1. Ga2GeSe (I-42d, tetragonal), hole transport: HSE06 with spin–orbit coupling Seebeck coefficient S at T = 900 K and doping concentration 1e+18 cm⁻³ 698 μV K⁻¹, Seebeck coefficient S at T = 900 K and doping concentration 1e+19 cm⁻³ 503 μV K⁻¹, Seebeck coefficient S at T = 900 K and doping concentration 1e+20 cm⁻³ 309 μV K⁻¹, Seebeck coefficient S at T = 900 K and doping concentration 1e+21 cm⁻³ 137 μV K⁻¹
2. K2LiF6 (P-62m, hexagonal): r2SCAN average volume per atom 13.8 Å^3/atom
3. BaTe2 (Pnma): r²SCAN with spin–orbit coupling energy separation of the spin-split valence bands 0.00 meV, spin-splitting coefficient αVB 0.00 eV Å, conduction-electron spin splitting 0.00 meV, spin-splitting parameter α of the conduction band 0.00 eV Å
4. Rh6YSb4 (P-6m2, hexagonal): r2SCAN absorption cross section per particle volume (C_abs/V) for a small sphere immersed in water, 400 to 700 nm 14 μm²/μm³, absorption cross section per particle volume (C_abs/V) for a small sphere immersed in water, 700 to 1350 nm 4.9 μm²/μm³